Within HSE06 + SOC, Te₂Se [#160] is found to have an intrinsic carrier concentration at 300 K of 3.4e+15 cm⁻³, an intrinsic carrier concentration at 600 K of 7e+17 cm⁻³ and an intrinsic carrier concentration at 900 K of 6.4e+18 cm⁻³. Within r2SCAN + SOC, HfCuGe [I4/mmm] (remark: The undoped crystal's own electrons and holes change the coefficient by 10 μV/K or more up to 10²¹ per cm³ at 300 K, up to 10²¹ at 600 K and up to 10²¹ at 900 K, and the second set's often at heavier doping and lower temperature too. Those values hang on the overlap, and on giving electrons and holes the same relaxation time. HSE06 gives these bands no gap) is found to have an intrinsic carrier concentration at 300 K of 5e+21 cm⁻³, an intrinsic carrier concentration at 600 K of 5.1e+21 cm⁻³ and an intrinsic carrier concentration at 900 K of 5.1e+21 cm⁻³. Within r2SCAN + SOC, Rb₂Pt₃S₄ [#69] is found to have an intrinsic carrier concentration at 900 K of 2.6e+16 cm⁻³. Ba₃P₄ [#43] was studied in HSE06 + SOC, where its intrinsic carrier concentration at 600 K equals 2.1e+15 cm⁻³ and its intrinsic carrier concentration at 900 K equals 1.8e+17 cm⁻³. Hf2ZrPd4Sb4 [I-42m] was studied in HSE06 + SOC, where its intrinsic carrier concentration at 600 K equals 1.1e+16 cm⁻³ and its intrinsic carrier concentration at 900 K equals 5.3e+17 cm⁻³. Within r2SCAN + SOC, CuMgInTe3 [Cm] (remark: The undoped crystal's own electrons and holes change the coefficient by 10 μV/K or more up to 10¹⁸ per cm³ at 900 K, and the second set's often at heavier doping and lower temperature too. Those values hang on the gap, and on giving electrons and holes the same relaxation time. r2SCAN usually makes a gap too narrow. HSE06 gives these bands a gap of 1.24 eV) is found to have an intrinsic carrier concentration at 600 K of 1.1e+16 cm⁻³ and an intrinsic carrier concentration at 900 K of 3.6e+17 cm⁻³. ordered Ge₀.₄₃₇₅Si₀.₅₆₂₅ [#1] was studied in HSE06 + SOC, where its intrinsic carrier concentration at 600 K equals 3.5e+15 cm⁻³ and its intrinsic carrier concentration at 900 K equals 1.8e+17 cm⁻³. Cu₂C₃N₃H₃I₂ [#36] was studied in r2SCAN + SOC (remark: The undoped crystal's own electrons and holes change the coefficient by 10 μV/K or more up to 10¹⁹ per cm³ at 900 K, and the second set's often at heavier doping and lower temperature too. Those values hang on the gap, and on giving electrons and holes the same relaxation time. r2SCAN usually makes a gap too narrow. HSE06 gives these bands a gap of 2.00 eV), where its intrinsic carrier concentration at 600 K equals 2.7e+16 cm⁻³ and its intrinsic carrier concentration at 900 K equals 1.5e+18 cm⁻³. Within r2SCAN + SOC, CaBi₂ [#63] (remark: The undoped crystal's own electrons and holes change the coefficient by 10 μV/K or more up to 10²¹ per cm³ at 300 K, up to 10²¹ at 600 K and up to 10²¹ at 900 K, and the second set's often at heavier doping and lower temperature too. Those values, of which some even have their sign reversed, hang on the overlap, and on giving electrons and holes the same relaxation time. r2SCAN can close a real gap) is found to have an intrinsic carrier concentration at 300 K of 1.1e+21 cm⁻³, an intrinsic carrier concentration at 600 K of 1.1e+21 cm⁻³ and an intrinsic carrier concentration at 900 K of 1.2e+21 cm⁻³. Within r2SCAN + SOC, NiRhP [#129] (remark: The undoped crystal's own electrons and holes change the coefficient by 10 μV/K or more up to 10²¹ per cm³ at 300 K, up to 10²¹ at 600 K and up to 10²¹ at 900 K, and the second set's often at heavier doping and lower temperature too. Those values, of which some even have their sign reversed, hang on the overlap, and on giving electrons and holes the same relaxation time. r2SCAN can close a real gap) is found to have an intrinsic carrier concentration at 300 K of 1.6e+21 cm⁻³, an intrinsic carrier concentration at 600 K of 1.7e+21 cm⁻³ and an intrinsic carrier concentration at 900 K of 1.8e+21 cm⁻³. Within r2SCAN + SOC, Al₈C₃N₄ [#166] (remark: The undoped crystal's own electrons and holes change the coefficient by 10 μV/K or more up to 10²¹ per cm³ at 300 K, up to 10²¹ at 600 K and up to 10²¹ at 900 K, and the second set's often at heavier doping and lower temperature too. Those values, of which some even have their sign reversed, hang on the overlap, and on giving electrons and holes the same relaxation time. r2SCAN can close a real gap. HSE06 gives these bands no gap) is found to have an intrinsic carrier concentration at 300 K of 1.2e+21 cm⁻³, an intrinsic carrier concentration at 600 K of 1.2e+21 cm⁻³ and an intrinsic carrier concentration at 900 K of 1.2e+21 cm⁻³. Within r2SCAN + SOC, Ga₄GeSb₂Se [#121] (remark: The undoped crystal's own electrons and holes change the coefficient by 10 μV/K or more up to 10¹⁹ per cm³ at 600 K and up to 10¹⁹ at 900 K, and the second set's often at heavier doping and lower temperature too. Those values, of which some even have their sign reversed, hang on the gap, and on giving electrons and holes the same relaxation time. r2SCAN usually makes a gap too narrow. HSE06 gives these bands a gap of 0.58 eV) is found to have an intrinsic carrier concentration at 300 K of 2.3e+16 cm⁻³, an intrinsic carrier concentration at 600 K of 1.1e+18 cm⁻³ and an intrinsic carrier concentration at 900 K of 5.7e+18 cm⁻³.